Calculated properties

At the PBE level, KMg2Au4 in I4/mmm shows a volume of 21.2 Å³/atom.

According to r2SCAN, TlAlTe2 in Pnma (spin-unpolarized) has a volume of 34.7 Å³/atom.

At the PBEsol level, Ba3Zn2Cd in P-3m1 shows a volume of 33.2 Å³/atom.

According to RPBE, ordered Sn0.25Si0.75 in P3m1 has a volume of 24.5 Å³/atom.